Compound & Symmetry & Functional & Result \\
\hline
monoclinic K2Na2PbO4 & C2/m & DFT (LDA) & unit-cell volume 292.5 Å³; number of formula units Z 2 \\
orthorhombic Cs3CoO4 & Pmma & r2SCAN+U & unit-cell volume (16 atoms) 386.9 Å³ \\
Hf3Sn2B3 & P-6m2 & DFT-r2SCAN & unit-cell volume (16 atoms) 244.3 Å³ \\
tetragonal K2TeI4 & I4/mmm & DFT-PBEsol & unit-cell volume (14 atoms) 600.2 Å³ \\